AuPdV (#59), 2 + 2 superlattice | r2SCAN | formation energy -0.15 eV/atom
AlGa2AgSc4 (#166) | r2SCAN | nearest neighbours (Sc–Ga) 2.89 Å | nearest neighbours (Sc–Ag) 2.92 Å | nearest neighbours (Sc–Al) 2.92 Å
Zn3PbSe3Te (#156), on the lattice of CdZn3Se3Te | r2SCAN+rVV10 | calculated smallest direct gap 1.092 eV
CsPN2 (C2/c) | HSE06 | formation energy -0.58 eV/atom